YSn2Bi (space group P4/mmm); r2SCAN+rVV10; free-carrier plasma energy without interband screening 6.75 eV; minimum Drude plasma frequency over polarization directions 6.08 eV; lowest-energy plasmon 13.21 eV; Q_LSP (−ε′/ε″) at 633 nm 0.59; α_s (opaque sample) 24 %; visible light transmittance of a 10 nm film 16 %
Zr6MnAu2 (space group P-62m); r2SCAN; free-carrier plasma energy without interband screening 2.99 eV; minimum Drude plasma frequency over polarization directions 2.21 eV; lowest-energy plasmon 15.00 eV; Q_LSP (−ε′/ε″) at 633 nm 0.13; α_s (opaque sample) 39 %; visible light transmittance of a 10 nm film 27 %
In4IrNiSr2 (space group Amm2); r2SCAN; free-carrier plasma energy without interband screening 3.88 eV; minimum Drude plasma frequency over polarization directions 3.02 eV; lowest-energy plasmon 11.62 eV; Q_LSP (−ε′/ε″) at 633 nm 0.19; α_s (opaque sample) 42 %; visible light transmittance of a 10 nm film 35 %
Ag2Cu3Sr (space group P6/mmm); r2SCAN; free-carrier plasma energy without interband screening 5.85 eV; minimum Drude plasma frequency over polarization directions 4.71 eV; lowest-energy plasmon 7.51 eV; Q_LSP (−ε′/ε″) at 633 nm 1.5; α_s (opaque sample) 27 %; visible light transmittance of a 10 nm film 44 %